Calculated properties

Task: estimate the r²SCAN with spin–orbit coupling result for electrons in K4BeP2 [R-3m].
Answer: highest power factor over relaxation time (300 K) 2.4 ×10¹⁰ W/(m K² s), highest power factor over relaxation time (600 K) 6.5 ×10¹⁰ W/(m K² s) and highest power factor over relaxation time (900 K) 13 ×10¹⁰ W/(m K² s)

Task: estimate the r²SCAN with spin–orbit coupling result for electrons in the conduction band of orthorhombic BaCaAl4O8 [Imm2].
Answer: highest power factor over relaxation time (300 K) 2.7 ×10¹⁰ W/(m K² s), highest power factor over relaxation time (600 K) 7.4 ×10¹⁰ W/(m K² s) and highest power factor over relaxation time (900 K) 13 ×10¹⁰ W/(m K² s)

Task: estimate the r²SCAN with spin–orbit coupling result for electrons in the conduction band of hexagonal WO3 [P6/mmm] (remark: The undoped crystal's own electrons and holes change the coefficient by 10 μV/K or more up to 10¹⁸ per cm³ at 900 K, and the second set's often at heavier doping and lower temperature too. Those values hang on the gap, and on giving electrons and holes the same relaxation time. r2SCAN usually makes a gap too narrow. HSE06 gives these bands a gap of 1.68 eV).
Answer: highest power factor over relaxation time (300 K) 18 ×10¹⁰ W/(m K² s), highest power factor over relaxation time (600 K) 39 ×10¹⁰ W/(m K² s) and highest power factor over relaxation time (900 K) 58 ×10¹⁰ W/(m K² s)

Q: What does HSE06 with spin–orbit coupling give for electrons in the conduction band of ferrielectric CuInP2S6?
A: The highest power factor over relaxation time (with a coefficient of at least 100 microvolt per K, 300 K) is 2.7 ×10¹⁰ W/(m K² s).

Task: estimate the r²SCAN with spin–orbit coupling result for electrons in the conduction band of triclinic TlC3H2Se [P-1].
Answer: highest power factor over relaxation time (with a coefficient of at least 100 microvolt per K, 300 K) 8.6 ×10¹⁰ W/(m K² s)

Q: What does r²SCAN with spin–orbit coupling give for electrons in the conduction band of rhombohedral KPd2O3 [R-3m] (remark: The undoped crystal's own electrons and holes change the coefficient by 10 μV/K or more up to 10¹⁹ per cm³ at 600 K and up to 10²⁰ at 900 K, and the second set's often at heavier doping and lower temperature too. Those values, of which some even have their sign reversed, hang on the gap, and on giving electrons and holes the same relaxation time. r2SCAN usually makes a gap too narrow. HSE06 gives these bands a gap of 1.71 eV)?
A: The highest power factor over relaxation time (300 K) is 19 ×10¹⁰ W/(m K² s), the highest power factor over relaxation time (600 K) is 23 ×10¹⁰ W/(m K² s) and the highest power factor over relaxation time (900 K) is 21 ×10¹⁰ W/(m K² s).

Q: What does HSE06 with spin–orbit coupling give for electrons in the conduction band of trigonal Ca2MgO3 [P-3m1]?
A: The highest power factor over relaxation time (300 K) is 12 ×10¹⁰ W/(m K² s), the highest power factor over relaxation time (600 K) is 34 ×10¹⁰ W/(m K² s) and the highest power factor over relaxation time (900 K) is 61 ×10¹⁰ W/(m K² s).

Task: estimate the HSE06 with spin–orbit coupling result for electrons in the conduction band of orthorhombic Ba2LaSnS5 [Cmc21].
Answer: highest power factor over relaxation time (300 K) 0.019 ×10¹⁰ W/(m K² s)

Q: What does HSE06 with spin–orbit coupling give for holes in rhombohedral BaBiO3 [R-3]?
A: The highest power factor over relaxation time (300 K) is 38 ×10¹⁰ W/(m K² s), the highest power factor over relaxation time (600 K) is 64 ×10¹⁰ W/(m K² s) and the highest power factor over relaxation time (900 K) is 84 ×10¹⁰ W/(m K² s).

Q: What does HSE06 with spin–orbit coupling give for electrons in the conduction band of tetragonal Ba2Ag2TeSF2 [P4mm]?
A: The highest power factor over relaxation time (300 K) is 2.3 ×10¹⁰ W/(m K² s), the highest power factor over relaxation time (600 K) is 6.2 ×10¹⁰ W/(m K² s) and the highest power factor over relaxation time (900 K) is 10 ×10¹⁰ W/(m K² s).

Task: estimate the DFT-HSE06 result for electrons in the conduction band of monoclinic Er(OH)2Cl [P21/m].
Answer: highest power factor over relaxation time (300 K) 4.2 ×10¹⁰ W/(m K² s), highest power factor over relaxation time (600 K) 12 ×10¹⁰ W/(m K² s) and highest power factor over relaxation time (900 K) 22 ×10¹⁰ W/(m K² s)

Task: estimate the r²SCAN with spin–orbit coupling result for electrons in the conduction band of monoclinic MgZnTe2 [Cm].
Answer: highest power factor over relaxation time (with a coefficient of at least 100 microvolt per K, 300 K) 1.7 ×10¹⁰ W/(m K² s) and highest power factor over relaxation time (with a coefficient of at least 100 microvolt per K, 600 K) 13 ×10¹⁰ W/(m K² s)

Task: estimate the r²SCAN with spin–orbit coupling result for electrons in the conduction band of orthorhombic ScNbO4 [Pnc2].
Answer: highest power factor over relaxation time (300 K) 18 ×10¹⁰ W/(m K² s), highest power factor over relaxation time (600 K) 32 ×10¹⁰ W/(m K² s) and highest power factor over relaxation time (900 K) 33 ×10¹⁰ W/(m K² s)

Q: What does HSE06 with spin–orbit coupling give for electrons in the conduction band of tetragonal Sr2Ca2BiSbO [I4mm]?
A: The highest power factor over relaxation time (300 K) is 2.6 ×10¹⁰ W/(m K² s), the highest power factor over relaxation time (600 K) is 6.9 ×10¹⁰ W/(m K² s) and the highest power factor over relaxation time (900 K) is 15 ×10¹⁰ W/(m K² s).

Q: What does HSE06 with spin–orbit coupling give for p-type transport in hexagonal Ba(BF4)(PF6) [P-62m] (remark: The holes are so heavy that they may hop rather than move in bands, which the calculation assumes)?
A: The highest power factor over relaxation time (600 K) is 2.4 ×10¹⁰ W/(m K² s) and the highest power factor over relaxation time (900 K) is 2.1 ×10¹⁰ W/(m K² s).

Task: estimate the r²SCAN with spin–orbit coupling result for electrons in MoAl5 [P6322] (remark: The undoped crystal's own electrons and holes change the coefficient by 10 μV/K or more up to 10²¹ per cm³ at 300 K, up to 10²¹ at 600 K and up to 10²¹ at 900 K, and the second set's often at heavier doping and lower temperature too. Those values hang on the overlap, and on giving electrons and holes the same relaxation time. HSE06 gives these bands no gap).
Answer: highest power factor over relaxation time (300 K) 0.0035 ×10¹⁰ W/(m K² s)

Task: estimate the r²SCAN with spin–orbit coupling result for p-type transport in cubic NdRh3C [Pm-3m] (remark: The undoped crystal's own electrons and holes change the coefficient by 10 μV/K or more up to 10²¹ per cm³ at 300 K, up to 10²¹ at 600 K and up to 10²¹ at 900 K, and the second set's often at heavier doping and lower temperature too. Those values, of which some even have their sign reversed, hang on the overlap, and on giving electrons and holes the same relaxation time. r2SCAN can close a real gap. In the DFT code and without spin-orbit coupling, HSE06 gives these bands no gap).
Answer: highest power factor over relaxation time (900 K) 0.0090 ×10¹⁰ W/(m K² s)

Task: estimate the r²SCAN with spin–orbit coupling result for electrons in the conduction band of half-Heusler ScPtBi (remark: The undoped crystal's own electrons and holes change the coefficient by 10 μV/K or more up to 10¹⁹ per cm³ at 300 K, up to 10²⁰ at 600 K and up to 10²⁰ at 900 K, and the second set's often at heavier doping and lower temperature too. Those values hang on the gap, and on giving electrons and holes the same relaxation time. HSE06 gives these bands no gap).
Answer: highest power factor over relaxation time (with a coefficient of at least 100 microvolt per K, 300 K) 2.9 ×10¹⁰ W/(m K² s) and highest power factor over relaxation time (with a coefficient of at least 100 microvolt per K, 600 K) 14 ×10¹⁰ W/(m K² s)

Q: What does HSE06 with spin–orbit coupling give for p-type transport in monoclinic Ba2Pd(PO4)2 [C2/m]?
A: The highest power factor over relaxation time (300 K) is 13 ×10¹⁰ W/(m K² s), the highest power factor over relaxation time (600 K) is 16 ×10¹⁰ W/(m K² s) and the highest power factor over relaxation time (900 K) is 17 ×10¹⁰ W/(m K² s).

Q: What does HSE06 with spin–orbit coupling give for electrons in Ba3TiO5 [I4/mcm]?
A: The highest power factor over relaxation time (300 K) is 14 ×10¹⁰ W/(m K² s), the highest power factor over relaxation time (600 K) is 29 ×10¹⁰ W/(m K² s) and the highest power factor over relaxation time (900 K) is 38 ×10¹⁰ W/(m K² s).

Task: estimate the r²SCAN with spin–orbit coupling result for p-type transport in cubic perovskite RbPbCl3 [Pm-3m].
Answer: highest power factor over relaxation time (300 K) 1.6 ×10¹⁰ W/(m K² s), highest power factor over relaxation time (600 K) 4.4 ×10¹⁰ W/(m K² s) and highest power factor over relaxation time (900 K) 9.1 ×10¹⁰ W/(m K² s)

Q: What does r²SCAN with spin–orbit coupling give for electrons in the conduction band of monoclinic Na3P3O6N3H3·H2O [C2]?
A: The highest power factor over relaxation time (300 K) is 3.0 ×10¹⁰ W/(m K² s), the highest power factor over relaxation time (600 K) is 8.4 ×10¹⁰ W/(m K² s) and the highest power factor over relaxation time (900 K) is 15 ×10¹⁰ W/(m K² s).

Q: What does HSE06 with spin–orbit coupling give for p-type transport in tetragonal MgCd4S5 [I-4]?
A: The highest power factor over relaxation time (300 K) is 17 ×10¹⁰ W/(m K² s), the highest power factor over relaxation time (600 K) is 46 ×10¹⁰ W/(m K² s) and the highest power factor over relaxation time (900 K) is 71 ×10¹⁰ W/(m K² s).

Q: What does HSE06 with spin–orbit coupling give for electrons in the conduction band of melilite-type Y2Be2GeO7?
A: The highest power factor over relaxation time (300 K) is 2.9 ×10¹⁰ W/(m K² s), the highest power factor over relaxation time (600 K) is 7.8 ×10¹⁰ W/(m K² s) and the highest power factor over relaxation time (900 K) is 13 ×10¹⁰ W/(m K² s).